Task: estimate the r²SCAN with spin–orbit coupling result for cubic K₄CaU₃O₁₂ (potassium calcium uranium oxide) [Im3̄m, No. 229].
Answer: intrinsic carrier concentration at 900 K 1.8e+16 cm⁻³